DFT results

r²SCAN+SOC gives hole-type charge carriers in KBS2 (potassium metathioborate) (R-3c) a S at carrier concentration 1e+18 cm⁻³ and T = 600 K of 640 μV K⁻¹, a S at carrier concentration 1e+19 cm⁻³ and T = 600 K of 442 μV K⁻¹, a S at carrier concentration 1e+20 cm⁻³ and T = 600 K of 248 μV K⁻¹ and a S at carrier concentration 1e+21 cm⁻³ and T = 600 K of 80 μV K⁻¹.

r²SCAN+SOC predicts that C18H19NO2 (P-1) has a valence-band spin-splitting energy of 0.00 meV, a linear-in-k valence-band spin-splitting parameter of 0.00 eV Å, a spin splitting of the conduction band of 0.00 meV and a k-linear conduction-band spin-splitting coefficient of 0.00 eV Å.

r²SCAN+rVV10 predicts that BaGdCuTeSe2 (Cmcm) has a CBM effective mass of 0.66 m0.

r2SCAN meta-GGA gives NbCoB2 (Pnma) a mean density of states in a window of roughly ±0.4 eV centred on EF of 0.499 states/eV per atom.

the study of a defect (r²SCAN, against HSE06's band edges) predicts that substitutional Fe on the Ga site in SrGa2O4 (strontium gallate) (P21/c) has a mid-gap defect formation energy in the most favourable chemical-potential limit of 0.28 eV.

r2SCAN meta-GGA gives V2Fe3Co4Pd9 (P4/mmm) a density of 10.11 g/cm^3, an E_hull (compound itself excluded from the hull) of 96 meV/atom, a cohesive energy Ec of 4.52 eV per atom and a total density of states (TDOS) at EF of 0.87 per eV per atom.

r²SCAN0 gives RbCdCl2Br (P4/mmm) (+1% axial strain in the [001] direction) a calculated minimum direct energy gap of 4.447 eV, a strain energy of 0.346 meV/atom and a tension-positive uniaxial stress of 0.491 GPa.

r2SCAN meta-GGA gives LaYPt4In2 (P-6m2) a volume-normalised absorption cross-section of a small spherical particle in water over 400–700 nm of 23 μm²/μm³ and a volume-normalised absorption cross-section of a small spherical particle in water over 700–1350 nm of 5.7 μm²/μm³.

r2SCAN meta-GGA predicts that LaMgPtAl (Cmc21) has a magnitude of CQ(Mg) of 5.66 MHz, a highest-frequency Mg NQR line of 1.68 MHz, an electric field gradient (EFG) Vzz at aluminum nuclei of 1.35 ×10²¹ V/m², a η of the EFG at Al of 0.49, a magnitude of CQ(Al) of 4.78 MHz and a highest-frequency Al NQR line of 1.37 MHz.

r²SCAN+rVV10 gives C11H12N2OS (P-1) an electron occupation of the 2p subshell per nitrogen atom of 3.7, a centre of gravity of the occupied N 2p states with respect to the top of the valence band of -5.04 eV, an electron occupation of the 3p subshell per sulfur atom of 3.8 and a centre of gravity of the occupied S 3p states with respect to the top of the valence band of -3.31 eV.

r²SCAN shifted to the HSE06 gap predicts that Na2Hg2IrO6 (C2/m) has a calculated offset of the absorption onset above the band gap of 0.05 eV, an energy at which direct absorption first reaches 10 per micrometre of 2.13 eV and an ideal solar conversion efficiency of a 0.5 micron thick PV cell without phonon-assisted absorption of 18.7 %.

r2SCAN meta-GGA gives a (1 0 0)-oriented surface of YNiP2 (I-4m2) (7.5 Å slab) a work function of 3.87 eV.

r²SCAN+rVV10 shifted to the HSE06 gap gives Rb2MgPaSe4 (P2/m) a static refractive index n(0) of 2.17, an electronic dielectric constant of 4.71, a real refractive index (589 nm) of 2.29, a static electronic birefringence of 0.104, a birefringence (λ = 589 nm) of 0.169 and an energy at which direct absorption first reaches 1 per micrometre of 2.49 eV.

r²SCAN+U shifted to the HSE06 gap predicts that Sr4CoMn2O9 (P1) has a static refractive index n(0) of 2.08, an electronic dielectric constant of 4.33, a real refractive index (589 nm) of 2.15, a static electronic birefringence of 0.114, a birefringence (λ = 589 nm) of 0.135 and an Abbe no. of 20.

r²SCAN+rVV10 gives AgF2 (silver(II) fluoride) (Immm) a CBM effective mass of 3.40 m0.

r²SCAN+rVV10 gives a delafossite PtCoO2 (01-12)/bcc Nb (110) junction a work of separation per unit area of 4.09 J m⁻², a closest atomic contact across the interface of 1.99 Å and a ΔΦ (PtCoO2 relative to Nb) of 0.35 eV.

r2SCAN meta-GGA predicts that Ag4MgO6 (R-3m) has a bulk elastic modulus of 66 GPa.

r²SCAN+rVV10 predicts that melt-quenched amorphous Si0.57Sr0.24Al0.19O1.665 (remark: a learned potential made the glass; this method failed its lab check; its conductivities tend to be low) has a diffuson thermal conductivity (Allen-Feldman) at 300 K of 0.747 W m-1 K-1 and a Dth at 300 K of 0.403 mm²/s.

r²SCAN+rVV10 predicts that Zn2TeSe (P-4m2) has a m* of holes parallel to the (001) plane of 0.43 m0 and a m*h,∥c of 0.62 m0.

r2SCAN meta-GGA predicts that ZrAuGe2 (I4/mmm) has a bulk elastic modulus of 123 GPa.

HSE06 hybrid DFT predicts that diffusion of interstitial Al in CdTe (cadmium telluride) (singly positive) has an Em (3D) of 0.68 eV.

r²SCAN+U gives Mg5NiO6 (C2/m) (at a temperature of 600 K) a frequency at 50% cumulative lattice thermal conductivity for 100 nm grains of 167 cm-1 and a frequency at 90% cumulative lattice thermal conductivity for 100 nm grains of 430 cm-1.

r2SCAN meta-GGA predicts that Ag3Au2Zn8 (R-3m) has a plasma energy of 5.87 eV, a √⟨v_F²⟩ of 9.60 ×10⁵ m/s, a ρ0 × λ of 14.6 ×10⁻¹⁶ Ω m², a minimum plasma energy ħω_p of 5.70 eV, a largest principal value of ωp of 6.20 eV and a product of bulk resistivity and mean free path (ρ0λ) along the optimal axis of 13.7 ×10⁻¹⁶ Ω m².

r²SCAN+rVV10 gives amorphous Hf50Si50 oxynitride with 50% N (remark: a learned potential made the glass) a harmonic lattice specific heat CV at 500 K of 0.424 J/(g K) and a harmonic lattice specific heat CV at 600 K of 0.446 J/(g K).